Simulation summary

formula; space group; method; fraction of hole scattering due to polar phonons in the pure crystal at 600 K [%]; thermoelectric power factor (PF) anisotropy ratio, best/worst axis, with hole doping optimized for the best axis (AMSET, T = 600 K); maximum p-type power factor along the best axis at 600 K from AMSET [μW/(cm K²)]; electrical conductivity σ computed with AMSET for 10¹⁹ cm⁻³ hole doping at 600 K [S/cm]; μh (p = 10¹⁹ cm⁻³, 600 K, AMSET) [cm² V⁻¹ s⁻¹]
SrZrN2; R-3m; AMSET without the carriers' screening of phonons (r2SCAN's bands fitted to HSE06's, with spin-orbit coupling); 98; 1.2; 8.7; 28; 18